Simulation summary

With AM05, we obtain for HgZnSeTe [C2] (P1 order with 50% unlike pairs) (remark: doubtful: it includes the strain energy of another functional's geometry) a formation energy of -0.3 eV per atom.

Calculations on Y$_2$NiIr$_2$ [C2/c] with r2SCAN yield a computed band gap with spin-orbit coupling of 0.00 eV.

With r2SCAN+rVV10, we obtain for stannite silver zinc tin sulfide a magnetic moment of 0.0 μB per atom.

Calculations on Cu$_2$PuO$_2$(PO$_4$)$_2$ [C2/m] with r2SCAN+U yield a sizes of spin moments (with spin-orbit coupling, Cu) of 0.74 μB and a sizes of spin moments (with spin-orbit coupling, Pu) of 1.54 μB.

Calculations on Sc$_3$RhC$_4$ [C2/m] with r2SCAN yield a colour CIELAB (L*) of 73, a colour CIELAB (a*) of -1, a colour CIELAB (b*) of 5 and a colour CIELAB (C*) of 5.

With rev-vdW-DF2, we obtain for Zr$_2$N [R$\bar{3}$m] a density of 6.73 g/cm³, an energy above competing phases of 70 meV/atom and a states at Fermi level of 0.75 per eV per atom.

With r2SCAN and r2SCAN+rVV10, we obtain for La3Cu3Bi4 [I-43d] a highest polar longitudinal frequency of 163 cm-1.

With r2SCAN, we obtain for EuSn [Cmcm] a highest mode slope of 4.7 cm-1/GPa, a highest mode Gruneisen parameter of 1.20, a least Gruneisen parameter of modes from 50 cm-1 of 1.1 and a bulk modulus of 40 GPa.

Calculations on NaTi$_2$SbO$_6$ [P4mm] with r2SCAN yield an electrons per atom (filled shells, O 2p) of 4.9 and a band centre from the valence band top (filled shells, O 2p) of -3.24 eV.

Calculations on Pt$_7$GaGe$_2$ [I4/mmm] with r2SCAN yield a states at Fermi level with spin-orbit coupling of 0.44 per eV per atom.

With r2SCAN, we obtain for CaYPd$_2$ [Fm$\bar{3}$m] a permittivity at 633 nm (ε1) of -8.6 and a permittivity at 633 nm (ε2) of 7.4.

Calculations on CdZnTeSe [R3m] with AMSET without the carriers' screening of phonons (r2SCAN's bands fitted to HSE06's, with spin-orbit coupling) yield a share of polar phonons in the pure crystal's scattering of holes at 600 K of 95 %, a ratio of the best axis's peak power factor with holes at 600 K by AMSET to the worst axis's at that doping of 1.9, a peak power factor with holes at 600 K by AMSET along the best axis of 10.9 μW/(cm K²), a conductivity with 10¹⁹ holes per cm³ at 600 K by AMSET of 39 S/cm and a mobility with 10¹⁹ holes per cm³ at 600 K by AMSET of 24 cm²/(V s).

With r2SCAN, we obtain for Zr$_2$Mn$_2$C$_3$ [C2/m] a quadrupole coupling size (Mn) of 44.7 MHz and a highest NQR line (Mn) of 13.2 MHz.

With r2SCAN+rVV10, we obtain for SrBiSb [Cmcm] a states at the Fermi level per eV per atom of its element (Sr 4d) of 0.10, a states at the Fermi level per eV per atom of its element (Bi 6s) of 0.026, a states at the Fermi level per eV per atom of its element (Bi 6p) of 0.33, a states at the Fermi level per eV per atom of its element (Sb 5s) of 0.015 and a states at the Fermi level per eV per atom of its element (Sb 5p) of 0.23.

Calculations on CuMnInSe$_3$ [Cm] with r2SCAN+rVV10 yield an electrons per atom (filled shells, In 5p) of 1.6, an electrons per atom (filled shells, Se 4p) of 4.8 and a band centre from the valence band top (filled shells, Se 4p) of -3.52 eV.

With r2SCAN, we obtain for Y$_{20}$Ge$_{12}$C [P2/m] a nearest neighbours (Y–C) of 2.46 Å and a nearest neighbours (Y–Ge) of 2.92 Å.